Calculated properties

With r²SCAN+U, we obtain for a random solid solution of Ni$_{0.938}$Ge$_{0.062}$O [Fm-3m] a volume of 9.4 Å³ per atom.

With DFT (r2SCAN), we obtain for LaFe$_{2}$BiO$_{6}$ [R-3] (remark: not the ground state) a volume of 15.0 Å³ per atom.